DFT results

Within DFT (r2SCAN), BaCaSn (P1̄) is found to have a unit cell volume of 240.8 Å³ and a number of atoms in the cell of 6.
Within r2SCAN+rVV10, FeBi₃ (Pnma) is found to have a unit cell volume (16 atoms) of 435.4 Å³.